According to r2SCAN, BaPt4As6 (No. 15) has an effective LO phonon energy ħω_LO of 18 meV.
According to r2SCAN+rVV10 and r2SCAN, Mg3Si4O10(O2) (Cc) has an effective LO phonon energy ħω_LO of 70 meV.
At the r2SCAN level, Sm3SbO3 (C2/m) shows an effective LO phonon energy ħω_LO of 41 meV.
According to r2SCAN, Ca5Al2P6 (No. 55) has an effective LO phonon energy ħω_LO of 39 meV.
According to r2SCAN+rVV10 and r2SCAN, ScSiSe3 (R-3) has an effective LO phonon energy ħω_LO of 35 meV.
At the r2SCAN+rVV10 and r2SCAN level, W2MoSe4S2 (P3m1) shows an effective LO phonon energy ħω_LO of 35 meV.
According to r2SCAN, Mg4B6O12S (No. 217) has an effective LO phonon energy ħω_LO of 83 meV.
According to r2SCAN, Zn3BeS4 (No. 160) has an effective LO phonon energy ħω_LO of 48 meV.
According to r2SCAN, Ga4GeS7 (No. 7) has an effective LO phonon energy ħω_LO of 26 meV.
At the r2SCAN level, Nb2Pt3S8 (No. 55) shows an effective LO phonon energy ħω_LO of 19 meV.
According to r2SCAN, Ba2NbN3 (No. 15) has an effective LO phonon energy ħω_LO of 41 meV.
At the r2SCAN+rVV10 and r2SCAN level, DyAgTe2 (P-421m) shows an effective LO phonon energy ħω_LO of 18 meV.
According to r2SCAN, ordered Mg0.5Hg0.5S (No. 33) has an effective LO phonon energy ħω_LO of 28 meV.